DFT results

We ran HSE06 with spin–orbit coupling on holes in BaAg2SnSe2S2 (space group C2) and found that its peak relaxation-time-normalized power factor at 300 K is 2.8 ×10¹⁰ W/(m K² s), its peak relaxation-time-normalized power factor at 600 K is 7.7 ×10¹⁰ W/(m K² s) and its peak relaxation-time-normalized power factor at 900 K is 14 ×10¹⁰ W/(m K² s). We ran HSE06 hybrid DFT on PtRa₂O₂ (space group I4/mmm) and found that its calculated E_g^dir is 1.97 eV.